Computed values

Within r2SCAN, delafossite YbAgO₂ (0001) (terminated by half a plane of Ag over O) is found to have an outward relaxation of surface Ag atoms relative to the slab center of -0.71 Å. Ca₅P₃F (101̄0) (No. 193) (terminated by P over Ca) was studied in r2SCAN, where its outward relaxation of surface P atoms relative to the slab center equals -0.05 Å. tetragonal spinel lithium zinc niobate (110) (No. 95) (terminated by half a plane of Zn over Li₂O₂) was studied in r2SCAN, where its outward relaxation of surface Zn atoms relative to the slab center equals -0.63 Å. Within r2SCAN, TiNbSn (021) (No. 63) (terminated by Sn over Nb) is found to have an outward relaxation of surface Sn atoms relative to the slab center of -0.21 Å. A (112̄0)-oriented surface of dysprosium hexacyanocobaltate(III) (No. 194) (terminated by 2 C over 2 N and DyCoC₂N₂) was studied in r2SCAN, where its outward relaxation of surface C atoms relative to the slab center equals -1.10 Å. CaTi₂F₁₀ (100) (No. 5) (terminated by 2 F over CaTi₂F₆) was studied in r2SCAN, where its outward relaxation of surface F atoms relative to the slab center equals 0.02 Å. Within r2SCAN, chalcopyrite TlCuS₂ (101) (terminated by half a plane of S over Cu) is found to have an outward relaxation of surface S atoms relative to the slab center of -0.03 Å. Within r2SCAN, the (10-2) surface of Na2Si2O5 (P21/c) (ending in O over O and Si) is found to have an outward relaxation of surface O atoms relative to the slab center of -0.10 Å.